Calculated properties

monoclinic V5Cr6MoGe4 (space group C2) was studied in DFT-r2SCAN, where its unit cell volume (32 atoms) equals 402.9 Å³.
Within DFT-r2SCAN, tetragonal Pd10ZnCuBi2 (space group I4/mmm) is found to have a unit cell volume (Z = 2) of 476.6 Å³.